[r²SCAN] triclinic barium copper ruthenium oxide BaCuRuO5 in P-1, No. 2: nearest-neighbour Cu–O distance = 1.84 Å, nearest-neighbour Ru–O distance = 1.86 Å, nearest-neighbour Ba–O distance = 2.66 Å
[r2SCAN+U] rhombohedral KU(BO3)2 in R-3, No. 148: energy above the ground-state hull = 27 meV per atom, crystal density = 4.67 g/cm³
[r²SCAN] tetragonal Rh-Ir-Au compound Rh2IrAu in P4/mmm, No. 123: CIE L* = 90, CIE 1976 a* coordinate = -2, yellowness (b*) = 5, C*ab = 5
[r2SCAN+U] NaCa6O6(O2) in P4/nmm: crystal density = 3.23 g/cm³, energy relative to competing phases = 26 meV per atom, total density of states (TDOS) at EF = 0.07 per eV per atom
[r2SCAN+U] triclinic CaNi2(P2O7)2 in P1, No. 1: bulk modulus = 68 GPa
[HSE06] Cu3ZnMn4O12 in Im-3: magnitude of the largest Mn magnetic moment within atomic spheres = 2.59 Bohr magnetons, magnitude of the largest Cu magnetic moment within atomic spheres = 0.71 Bohr magnetons
[r²SCAN] CuAu-I ordered InGaAs2 in P-4m2, Te on As's site next to a vacancy of As, an ordered alloy: metastable transition level ε(1+/0) measured from the VBM = 0.33 eV
[r²SCAN] tetragonal strontium cerium sulfide SrCe2S4 in I-42d, No. 122: energy above the ground-state hull = 0.0 meV per atom, E_coh = 5.52 eV per atom, crystal density = 4.92 g/cm³
[r2SCAN+rVV10] glassy SiN:H (84 at.% Si, 8 at.% N and 8 at.% H, mass density 2.337 g cm⁻³) (remark: a learned potential made the glass): harmonic phonon specific heat at 500 K = 0.881 J/(g K), harmonic phonon specific heat at 600 K = 0.911 J/(g K)
[r2SCAN+rVV10] RbAgUTe3 in Cmcm: occupation n_4p per Rb atom = 6.0, normalized first moment of the occupied Rb 4p projected density of states about the VBM = -11.16 eV, occupation n_4d per Ag atom = 9.8, normalized first moment of the occupied Ag 4d projected density of states about the VBM = -4.19 eV, occupation n_6d per U atom = 2.5, occupation n_5f per U atom = 3.0
[r2SCAN+rVV10] monoclinic RhTeI in C2/m, No. 12: modulus of the iodine nuclear quadrupole coupling e²Qq/h = 241 MHz, maximum iodine nuclear quadrupole resonance (NQR) frequency = 71.9 MHz
[r2SCAN+rVV10 with HSE06 band edges] tetragonal BaTiO3(110)/tetragonal ZnF2(100) heterointerface: valence band offset (BaTiO3 relative to ZnF2) = 2.16 eV, conduction band offset (BaTiO3 relative to ZnF2) = -0.71 eV
[r²SCAN] monoclinic Ba-Al-Sn compound BaAlSn3 in Cm, No. 8: crystal density = 5.52 g/cm³, E_coh = 3.48 eV per atom, total density of states (TDOS) at EF = 0.079 per eV per atom
[r2SCAN+rVV10] cubic TiPtGe(100)/cubic PbS(100) interface: work of separation (WoS) = 1.77 J m⁻², shortest interatomic distance across the interface = 2.49 Å, interface dipole Δ = 0.80 eV
[r²SCAN] tetragonal palladium nickel silicide PdNiSi in P4/nmm, No. 129: electronic DOS in a window of about ±0.4 eV centered on the Fermi energy = 0.166 states/eV per atom
[r²SCAN] D022 hafnium trialuminide: EFG Vzz (Hf) = -11.5 ×10²¹ V/m², electric field gradient asymmetry η at the hafnium nucleus = 0.00, modulus of the hafnium nuclear quadrupole coupling e²Qq/h = 938 MHz, maximum hafnium nuclear quadrupole resonance (NQR) frequency = 201 MHz